| crystal | space group | system | functional | result |
|---|---|---|---|---|
| LaMg2Pd2 | I4/mmm | - | r2SCAN | ratio of absorption cross-section to particle volume for a small sphere suspended in water at wavelengths of 400 to 700 nm 27 μm²/μm³; ratio of absorption cross-section to particle volume for a small sphere suspended in water at wavelengths of 700 to 1350 nm 4.4 μm²/μm³ |
| MgAs4 | P41212 | As-site N (N_{As}), Wyckoff site 8b, x = 0.02, y = 0.9, z = 0.13, growth conditions minimizing the defect formation energy | r2SCAN with HSE06 band edges | formation energy E_f of the defect with charge 0 for a Fermi level at the top of the valence band 2.08 eV; formation energy E_f of the defect with charge -2 for a Fermi level at the top of the valence band 5.03 eV |
| WCu5Al4 | P4/mmm | - | PBEsol | E_form -0.08 eV/atom |
| alpha-Gd2S3 | - | - | r2SCAN | stiffness coefficient c11 110 GPa; stiffness coefficient c12 56.6 GPa; stiffness coefficient c13 64.3 GPa; stiffness coefficient c22 159 GPa; stiffness coefficient c23 52.8 GPa; stiffness coefficient c33 125 GPa |
| Mg2ZnCrN4 | I-42m | holes in the valence band | HSE06 + spin-orbit coupling | thermoelectric power at 900 K and a carrier density of 1e+18 cm⁻³ 828 μV/K; thermoelectric power at 900 K and a carrier density of 1e+19 cm⁻³ 630 μV/K; thermoelectric power at 900 K and a carrier density of 1e+20 cm⁻³ 432 μV/K; thermoelectric power at 900 K and a carrier density of 1e+21 cm⁻³ 235 μV/K |
| La3CuSnS7 | P63 | - | r2SCAN | minimum copper–sulfur bond distance d_min 2.25 Å; minimum tin–sulfur bond distance d_min 2.36 Å; minimum lanthanum–sulfur bond distance d_min 2.85 Å |
| In5PSb4 | Imm2 | - | PBEsol | wavenumber of the lowest-lying optical phonon at the Brillouin zone centre (negative if imaginary) 34.43 cm^-1; mean κ_lat (T = 300 K) 7.600 W/mK; isotopically pure lattice thermal conductivity κ_pure at room temperature, averaged over x, y and z 7.622 W/mK |
| Ti3VTe8 | R-3m | - | r2SCAN+rVV10 | (ρλ)_max (worst transport axis) 318 ×10⁻¹⁶ Ω m²; current spin polarisation P -59 % |